With r²SCAN+rVV10, we obtain for Hf2O3Te (P2_1/c) a G-modulus of 48 GPa and a Young's modulus of 116 GPa. Calculations on Sc2SnSb (Cmcm) with r2SCAN yield a G-modulus of 37 GPa and a Young's modulus of 94 GPa. Calculations on Y3FeB7 (Cmcm) with r2SCAN yield a G-modulus of 150 GPa, a Young's modulus of 347 GPa, a Poisson's ratio (μ) of 0.16, a crystal density of 5.30 g/cc, a K of 169 GPa and a universal anisotropy factor AU of 0.05. Calculations on Nb2TeS3 (Pm) with r²SCAN+rVV10 yield a G-modulus of 27.4 GPa, a Young's modulus of 67.7 GPa, a Poisson's ratio (μ) of 0.23, a crystal density of 5.19 g/cc, a K of 32.2 GPa and a universal anisotropy factor AU of 4.3. Calculations on Rh4Zn3Al (P4/mmm) with r2SCAN yield a G-modulus of 95.9 GPa, a Young's modulus of 248 GPa, a Poisson's ratio (μ) of 0.29, a crystal density of 9.95 g/cc, a K of 202 GPa and a universal anisotropy factor AU of 0.29. Calculations on Ni3InGe2 (P6/mmm) with r2SCAN yield a G-modulus of 67.3 GPa, a Young's modulus of 175 GPa, a Poisson's ratio (μ) of 0.30, a crystal density of 8.20 g/cc, a K of 144 GPa and a universal anisotropy factor AU of 0.20. Calculations on Sc2RuZn (P4/mmm) with r2SCAN yield a G-modulus of 51.6 GPa, a Young's modulus of 133 GPa, a Poisson's ratio (μ) of 0.29, a crystal density of 6.09 g/cc, a K of 104 GPa and a universal anisotropy factor AU of 0.17. Calculations on YMgSn (I4/mmm) with r2SCAN yield a G-modulus of 43 GPa and a Young's modulus of 104 GPa. With r²SCAN+rVV10, we obtain for C10H10BrClN2OS (P-1) a G-modulus of 4.6 GPa, a Young's modulus of 12.5 GPa, a Poisson's ratio (μ) of 0.34, a crystal density of 1.84 g/cc, a K of 12.7 GPa and a universal anisotropy factor AU of 4.1. With r2SCAN, we obtain for CaBe2P2 (P-3m1) a G-modulus of 66 GPa and a Young's modulus of 156 GPa. With r2SCAN, we obtain for LiCa4B3N6 (Im-3m) a G-modulus of 52.6 GPa, a Young's modulus of 132 GPa, a Poisson's ratio (μ) of 0.26, a crystal density of 2.65 g/cc, a K of 91.6 GPa and a universal anisotropy factor AU of 0.11. Experiment gives it a density of 2.626 g/cm³ (cubic, X-ray density). With r2SCAN, we obtain for PrZnGa (P6_3/mmc) a G-modulus of 52.9 GPa, a Young's modulus of 127 GPa, a Poisson's ratio (μ) of 0.20, a crystal density of 6.81 g/cc, a K of 68.9 GPa and a universal anisotropy factor AU of 0.55. With r2SCAN, we obtain for NaGe2N3 (Cmc21) a G-modulus of 86 GPa and a Young's modulus of 216 GPa. With r²SCAN+rVV10, we obtain for Sr2SiTe2Se2 (P2_1/m) a G-modulus of 18.3 GPa, a Young's modulus of 46.6 GPa, a Poisson's ratio (μ) of 0.27, a crystal density of 4.84 g/cc, a K of 34.1 GPa and a universal anisotropy factor AU of 0.77. Calculations on NiPd2Zn3 (P4/mmm) with r2SCAN yield a G-modulus of 54.9 GPa, a Young's modulus of 148 GPa, a Poisson's ratio (μ) of 0.35, a crystal density of 9.84 g/cc, a K of 164 GPa and a universal anisotropy factor AU of 2.7. With r²SCAN+rVV10, we obtain for TaIrSn (F-43m) a G-modulus of 85 GPa and a Young's modulus of 224 GPa. With r2SCAN, we obtain for MgHf2Pt9 (P4/mmm) a G-modulus of 103 GPa, a Young's modulus of 269 GPa, a Poisson's ratio (μ) of 0.31, a crystal density of 18.8 g/cc, a K of 233 GPa and a universal anisotropy factor AU of 0.29. Calculations on Ca2RhAg3 (R-3m) with r2SCAN yield a G-modulus of 30.8 GPa, a Young's modulus of 81.8 GPa, a Poisson's ratio (μ) of 0.33, a crystal density of 6.86 g/cc, a K of 79.3 GPa and a universal anisotropy factor AU of 0.60. With r2SCAN, we obtain for CuMnSnS4 (Imma) a G-modulus of 29.5 GPa, a Young's modulus of 78.9 GPa, a Poisson's ratio (μ) of 0.34, a crystal density of 4.50 g/cc, a K of 80.7 GPa and a universal anisotropy factor AU of 2.2. Calculations on Zr2Ni3PdIn2 (P-4m2) with r2SCAN yield a G-modulus of 50.1 GPa, a Young's modulus of 135 GPa, a Poisson's ratio (μ) of 0.35, a crystal density of 8.98 g/cc, a K of 153 GPa and a universal anisotropy factor AU of 0.55. With r2SCAN, we obtain for Al6C3N2 (R-3m) a G-modulus of 128 GPa and a Young's modulus of 311 GPa. Calculations on Cs9AsTe3 (P2/m) with r²SCAN+rVV10 yield a G-modulus of 5 GPa and a Young's modulus of 12 GPa. With r2SCAN, we obtain for Mn2TiTe4 (C2/m) a G-modulus of 24.8 GPa, a Young's modulus of 63.8 GPa, a Poisson's ratio (μ) of 0.29, a crystal density of 6.08 g/cc, a K of 50.1 GPa and a universal anisotropy factor AU of 0.14. Calculations on KGaSb4 (Pnma) with r²SCAN+rVV10 yield a G-modulus of 19 GPa and a Young's modulus of 45 GPa. Calculations on Li9Ge4 (Cmcm) with r2SCAN yield a G-modulus of 30.2 GPa, a Young's modulus of 70.7 GPa, a Poisson's ratio (μ) of 0.17, a crystal density of 2.91 g/cc, a K of 35.9 GPa and a universal anisotropy factor AU of 0.72. In the lab, Li9Ge4 (Cmcm) shows a density of 2.62 g/cm³ (directly measured, not X-ray density). Calculations on PtCu4Zn5 (P4/mmm) with r2SCAN yield a G-modulus of 42.4 GPa, a Young's modulus of 116 GPa, a Poisson's ratio (μ) of 0.37, a crystal density of 10.1 g/cc, a K of 145 GPa and a universal anisotropy factor AU of 9.0. With r2SCAN, we obtain for Pt8Ge (P-31m) a G-modulus of 34 GPa and a Young's modulus of 99 GPa. With r2SCAN, we obtain for KSmPdO3 (C2/m) a G-modulus of 47.8 GPa, a Young's modulus of 121 GPa, a Poisson's ratio (μ) of 0.26, a crystal density of 6.23 g/cc, a K of 72.3 GPa and a universal anisotropy factor AU of 2.1. Calculations on B2CS (I-42d) with r2SCAN yield a G-modulus of 224 GPa, a Young's modulus of 502 GPa, a Poisson's ratio (μ) of 0.12, a crystal density of 3.09 g/cc, a K of 219 GPa and a universal anisotropy factor AU of 0.07. With r2SCAN, we obtain for BaFeGaAl2 (P4/mmm) a G-modulus of 50.9 GPa, a Young's modulus of 119 GPa, a Poisson's ratio (μ) of 0.16, a crystal density of 4.97 g/cc, a K of 59.0 GPa and a universal anisotropy factor AU of 0.91. Calculations on Ba2AlCr2F11 (P3_2) with r²SCAN+U yield a G-modulus of 23 GPa and a Young's modulus of 60 GPa. Calculations on CuAl2-type iron digermanide with PBEsol yield a G-modulus of 93 GPa and a Young's modulus of 230 GPa.